Computed values

At the r2SCAN meta-GGA level, BeHg$_3$S$_4$ (space group No. 121) shows an average static dielectric constant of 19.6, an average polar phonon energy of 23 meV and an average phonon energy of 25 meV.